{"compound": "rhombohedral Cs1 H5 Rb4", "space_group": "R-3m, rhombohedral", "method": "DFT (PBEsol)", "volume of the unit cell (hexagonal axes) [Å³]": 807.1, "number of formula units Z": 3}
{"compound": "monoclinic Al1 Ga3 N1 Sb3", "space_group": "Pm, monoclinic", "method": "HISS", "volume of the unit cell (8 atoms) [Å³]": 182.7}
{"compound": "tetragonal Cd1 Na2 O1 Te1", "space_group": "P4/mmm, tetragonal", "method": "SevenNet-0 (machine-learned potential)", "volume of the unit cell [Å³]": 100.6, "number of atoms in the cell": 5, "volume per atom [Å³]": 20.11}
{"compound": "hexagonal La1 Mg2", "space_group": "P63/mmc, hexagonal", "method": "DFT (r2SCAN)", "volume of the unit cell (12 atoms) [Å³]": 340.6}
{"compound": "La5TiAl2C2", "space_group": "I4/mmm", "method": "DFT (r2SCAN)", "volume of the unit cell [Å³]": 513.9, "number of formula units Z": 2}
{"compound": "trigonal C2 Ga2 Mo1 Ta3", "space_group": "P3m1, trigonal", "method": "hybrid DFT (HSE06)", "volume of the unit cell (Z = 1) [Å³]": 111.2, "volume per atom [Å³]": 13.89}
{"compound": "monoclinic Pb3 S2 Te3 Zn2", "space_group": "Cm, monoclinic", "method": "MACE-MPA-0 (machine-learned potential)", "volume of the unit cell (Z = 2) [Å³]": 649.6}
{"compound": "tetragonal O6 Sn2 Ti1", "space_group": "P42/mnm, tetragonal", "method": "DFT (r2SCAN)", "volume of the unit cell [Å³]": 207.9, "number of formula units Z": 2, "volume per atom [Å³]": 11.55}
{"compound": "CsNaPdBi2", "space_group": "Cmcm", "method": "r²SCAN+rVV10", "volume of the unit cell [Å³]": 660.2, "number of formula units Z": 4}
{"compound": "RuO4", "space_group": "C2/c", "method": "r²SCAN+rVV10", "volume of the unit cell (20 atoms) [Å³]": 287.4}
{"compound": "olivine-type MgAl2S4", "method": "DFT (r2SCAN)", "volume of the unit cell (Z = 4) [Å³]": 537.9}
{"compound": "AlGa2N3", "space_group": "P3m1", "method": "PET-MAD-S 1.6+D3(BJ) (machine-learned potential)", "volume of the unit cell (12 atoms) [Å³]": 131.5}
{"compound": "trigonal Hg2 Sn1 Te4 Zn1", "space_group": "P3m1, trigonal", "method": "hybrid DFT (HSE06)", "volume of the unit cell (8 atoms) [Å³]": 288.0, "volume per atom [Å³]": 36.01}
{"compound": "rhombohedral Hg4 Mg1 Te5", "space_group": "R3m, rhombohedral", "method": "DFT (PBEsol)", "volume of the unit cell (hexagonal axes) [Å³]": 1028, "number of formula units Z": 3, "volume per atom [Å³]": 34.27}
{"compound": "monoclinic H2 Na2 O1 S1", "space_group": "Pm, monoclinic", "method": "SevenNet-l3i5 (machine-learned potential)", "remark": "doubtful: it relaxed to a cell whose proportions differ from the given one's by over 8%", "volume of the unit cell [Å³]": 89.43, "number of formula units Z": 1}
{"compound": "tetragonal Pr1 Rb1 Te4", "space_group": "P4/nbm, tetragonal", "method": "DFT (PBE)", "volume of the unit cell (12 atoms) [Å³]": 457.3}
{"compound": "monoclinic In1 O4 Ta1", "space_group": "C2/m, monoclinic", "method": "MACE-MPA-0 (machine-learned potential)", "volume of the unit cell (Z = 4) [Å³]": 354.2}
{"compound": "AlVO4", "space_group": "C2/m", "method": "DFT (r2SCAN)", "volume of the unit cell [Å³]": 254.6, "number of formula units Z": 4}
{"compound": "rhombohedral ordered In0.4Ga0.4Al0.2P", "space_group": "R3m, rhombohedral", "method": "PET-OMAD-S (machine-learned potential)", "volume of the unit cell (hexagonal axes, 30 atoms) [Å³]": 667.9}
{"compound": "alpha-MnTe", "space_group": "P63/mmc, hexagonal", "method": "CHGNet 0.3.0 (machine-learned potential)", "remark": "not the ground state", "volume of the unit cell [Å³]": 90.94, "number of atoms in the cell": 4}
{"compound": "Ba2ICl3", "space_group": "Cm", "method": "r²SCAN+rVV10", "volume of the unit cell [Å³]": 827.7, "number of formula units Z": 4}
{"compound": "tetragonal In4 Mo2 Sc1", "space_group": "I4/mmm, tetragonal", "method": "DFT (r2SCAN)", "volume of the unit cell [Å³]": 281.1, "number of formula units Z": 2, "volume per atom [Å³]": 20.08}
{"compound": "BaCaNF", "space_group": "Pmmn", "method": "hybrid DFT (HSE06)", "volume of the unit cell [Å³]": 170.3, "number of atoms in the cell": 8}
{"compound": "hexagonal In9 K1 Ni2", "space_group": "P6/mmm, hexagonal", "method": "r²SCAN+rVV10", "volume of the unit cell (Z = 1) [Å³]": 281.8}